## TaB2 (P63/mmc)
DFT-r2SCAN results
remark: the magnetic order is undecided
net magnetisation per formula unit: 0.7 μB

## ZrVN2 (Pmm2)
DFT-PBE results
remark: another spin order may be lower
net magnetisation per formula unit: 0.66 μB

## Y3GeC (Pnma)
DFT-PBEsol results
net magnetisation per formula unit: 0.00 μB

## TiTe5 (Cmmm)
AM05 results
remark: another spin order may be lower
net magnetisation per formula unit: 0.82 μB

## 9R-BaGeO3 (R-3m)
DFT-r2SCAN results
net magnetisation per formula unit: 0.00 μB

## BaCuSi (P63/mmc)
DFT-r2SCAN results
net magnetisation per formula unit: 0.00 μB

## CaTcRuGe2 (I-4m2)
DFT-r2SCAN results
net magnetisation per formula unit: 0.00 μB

## FeTiMo15S31 (P1)
DFT-r2SCAN results
remark: the magnetic order is undecided
net magnetisation per formula unit: 2.96 μB

## CsH (Pm-3m)
r2SCAN+rVV10 results
net magnetisation per formula unit: 0.00 μB

## α-Mn2O3 (Ia-3)
DFT-HSE06 results
net magnetisation per formula unit: 8.0 μB

## Tl2AgPdF6 (I4/m)
DFT-r2SCAN results
net magnetisation per formula unit: 1.0 μB

## Ac3Rh2 (R-3c)
DFT-r2SCAN results
net magnetisation per formula unit: 0.00 μB

## K3TiS3 (C2/m)
r2SCAN+rVV10 results
net magnetisation per formula unit: 0.00 μB

## MnPdPtNi9 (P4mm)
DFT-PBE results
remark: another spin order may be lower
net magnetisation per formula unit: 9.25 μB

## KVTcO5 (P21/m)
r2SCAN+U results
net magnetisation per formula unit: 0.00 μB

## LiCa3OsO6 (R-3c)
rVV10 results
remark: in its own antiferromagnetic order
net magnetisation per formula unit: 0.00 μB

## wolframite-type NiMoO4 (P2/c)
r2SCAN+U results
net magnetisation per formula unit: 0.00 μB

## Cs3Ca2InCl9 (P-3m1)
r2SCAN+rVV10 results
net magnetisation per formula unit: 0.00 μB

## Y2HPO2 (Cmcm)
r2SCAN+D4 results
net magnetisation per formula unit: 0.00 μB

## Ag2GaAlO4 (P-3m1)
DFT-r2SCAN results
net magnetisation per formula unit: 0.00 μB

## layered perovskite La2Ti2O7 (P21)
r2SCAN+rVV10 results
net magnetisation per formula unit: 0.00 μB

## CoAl3O6 (R-3)
DFT-r2SCAN results
net magnetisation per formula unit: 0.00 μB

## SnS (Pnma)
vdW-DF-cx results
net magnetisation per formula unit: 0.00 μB

## TaPd2 (Immm)
DFT-PBE results
net magnetisation per formula unit: 0.00 μB